Within r²SCAN, PtCu2Te (space group F-43m) (no spin) is found to have a volume per atom of 16 A^3/atom. Within r2SCANh, orthorhombic TaMoB2 (space group Amm2) is found to have a volume per atom of 11 A^3/atom.